Computed values

According to r²SCAN+rVV10, Zr$_{3}$TiS$_{8}$ [R-3m] has a constant-volume heat capacity at 50 K of 59 J/(mol K), a constant-volume heat capacity at 100 K of 145 J/(mol K), a constant-volume heat capacity at 200 K of 239 J/(mol K), a constant-volume heat capacity at 298 K of 269 J/(mol K), a constant-volume heat capacity at 600 K of 292 J/(mol K) and a constant-volume heat capacity at 1000 K of 296 J/(mol K).
At the r²SCAN level, stannite CuZn$_{2}$GaSe$_{4}$ [I-42m] shows a constant-volume heat capacity at 50 K of 65.6 J/(mol K), a constant-volume heat capacity at 100 K of 132.0 J/(mol K), a constant-volume heat capacity at 200 K of 177.6 J/(mol K), a constant-volume heat capacity at 298 K of 188.8 J/(mol K), a constant-volume heat capacity at 600 K of 196.8 J/(mol K) and a constant-volume heat capacity at 1000 K of 198.4 J/(mol K).
At the r²SCAN level, LaMn$_{2}$Ge$_{2}$ [I4/mmm] shows a constant-volume heat capacity at 50 K of 38.5 J/(mol K), a constant-volume heat capacity at 100 K of 83.0 J/(mol K), a constant-volume heat capacity at 200 K of 111.5 J/(mol K), a constant-volume heat capacity at 298 K of 118.5 J/(mol K), a constant-volume heat capacity at 600 K of 123.0 J/(mol K) and a constant-volume heat capacity at 1000 K of 124.0 J/(mol K).
According to r²SCAN, Sr$_{3}$Al$_{3}$Ge$_{2}$SbO$_{14}$ [P321] has a constant-volume heat capacity at 50 K of 69 J/(mol K), a constant-volume heat capacity at 100 K of 177 J/(mol K), a constant-volume heat capacity at 200 K of 324 J/(mol K), a constant-volume heat capacity at 298 K of 414 J/(mol K), a constant-volume heat capacity at 600 K of 520 J/(mol K) and a constant-volume heat capacity at 1000 K of 552 J/(mol K).
At the r²SCAN level, FeAsP [Pmn2$_{1}$] shows a constant-volume heat capacity at 50 K of 5.7 J/(mol K), a constant-volume heat capacity at 100 K of 25.8 J/(mol K), a constant-volume heat capacity at 200 K of 53.4 J/(mol K), a constant-volume heat capacity at 298 K of 63.6 J/(mol K), a constant-volume heat capacity at 600 K of 71.7 J/(mol K) and a constant-volume heat capacity at 1000 K of 73.8 J/(mol K).
According to r²SCAN+rVV10, C$_{8}$H$_{8}$K$_{2}$O$_{8}$Zn [C2/c] has a constant-volume heat capacity at 50 K of 86 J/(mol K), a constant-volume heat capacity at 100 K of 170 J/(mol K), a constant-volume heat capacity at 200 K of 256 J/(mol K), a constant-volume heat capacity at 298 K of 321 J/(mol K), a constant-volume heat capacity at 600 K of 464 J/(mol K) and a constant-volume heat capacity at 1000 K of 556 J/(mol K).
According to r²SCAN, NaLi$_{2}$AsO$_{4}$ [Pmn2$_{1}$] has a constant-volume heat capacity at 50 K of 19.2 J/(mol K), a constant-volume heat capacity at 100 K of 54.4 J/(mol K), a constant-volume heat capacity at 200 K of 112.8 J/(mol K), a constant-volume heat capacity at 298 K of 145.6 J/(mol K), a constant-volume heat capacity at 600 K of 181.6 J/(mol K) and a constant-volume heat capacity at 1000 K of 192.8 J/(mol K).
According to r²SCAN, Ba$_{3}$TeO$_{6}$ [R-3] has a constant-volume heat capacity at 50 K of 55 J/(mol K), a constant-volume heat capacity at 100 K of 110 J/(mol K), a constant-volume heat capacity at 200 K of 174 J/(mol K), a constant-volume heat capacity at 298 K of 206 J/(mol K), a constant-volume heat capacity at 600 K of 237 J/(mol K) and a constant-volume heat capacity at 1000 K of 245 J/(mol K).
According to r²SCAN, Na$_{2}$Ba$_{2}$B$_{10}$O$_{17}$(OH)$_{2}$ [C2] has a constant-volume heat capacity at 50 K of 74 J/(mol K), a constant-volume heat capacity at 100 K of 178 J/(mol K), a constant-volume heat capacity at 200 K of 340 J/(mol K), a constant-volume heat capacity at 298 K of 469 J/(mol K), a constant-volume heat capacity at 600 K of 690 J/(mol K) and a constant-volume heat capacity at 1000 K of 788 J/(mol K).
According to r²SCAN+rVV10, NpOCl4 [I4/m] has a constant-volume heat capacity at 50 K of 53.4 J/(mol K), a constant-volume heat capacity at 100 K of 91.8 J/(mol K), a constant-volume heat capacity at 200 K of 124.8 J/(mol K), a constant-volume heat capacity at 298 K of 136.8 J/(mol K), a constant-volume heat capacity at 600 K of 145.8 J/(mol K) and a constant-volume heat capacity at 1000 K of 148.2 J/(mol K).
At the r²SCAN+U level, BaCr(PO$_{4}$)$_{2}$ [C2/m] shows a constant-volume heat capacity at 50 K of 34 J/(mol K), a constant-volume heat capacity at 100 K of 83 J/(mol K), a constant-volume heat capacity at 200 K of 154 J/(mol K), a constant-volume heat capacity at 298 K of 198 J/(mol K), a constant-volume heat capacity at 600 K of 260 J/(mol K) and a constant-volume heat capacity at 1000 K of 283 J/(mol K).
According to r²SCAN, Li$_{2}$CdGeO$_{4}$ [Pmn2$_{1}$] has a constant-volume heat capacity at 50 K of 23.2 J/(mol K), a constant-volume heat capacity at 100 K of 55.2 J/(mol K), a constant-volume heat capacity at 200 K of 112.8 J/(mol K), a constant-volume heat capacity at 298 K of 147.2 J/(mol K), a constant-volume heat capacity at 600 K of 183.2 J/(mol K) and a constant-volume heat capacity at 1000 K of 193.6 J/(mol K).